Simulation summary

1. trigonal Bi₂S₃ [No. 164]: r2SCAN+rVV10 unit-cell volume 132.6 Å³, number of formula units Z 1